Computed values

compound  space group  case  functional  remark  change in total magnetization [μB]
brannerite-type MgO6V2  -  neutral magnesium vacancy, magnesium chemical potential at its upper limit  DFT-r2SCAN  -  0.0
SrIn2O4  Pnma  neutral Sr vacancy, Sr-rich  DFT-r2SCAN  -  0.0
Sb2SiZn  I-42d  neutral silicon vacancy, silicon chemical potential at its upper limit  r2SCAN+rVV10  ends as Sb on Si's site beside a vacancy of Sb  0.0
Cr2NiO4  Ima2  neutral chromium vacancy, under Cr-rich growth conditions, 4a site at x = 0, y = 0, z = 0.5  r2SCAN+U  -  2
Cd2GeP4  Pnma  neutral Ge vacancy, Ge-rich  DFT-r2SCAN  -  0.0
H2KO6P2V  Cmc2_1  neutral potassium vacancy, potassium chemical potential at its upper limit  r2SCAN+U  -  -1
CaTiF5  C2/c  neutral Ca vacancy, Ca-rich  r2SCAN+U  -  -2
ilmenite-type CoO3Ti  -  neutral cobalt vacancy, cobalt chemical potential at its upper limit  r2SCAN+U  -  1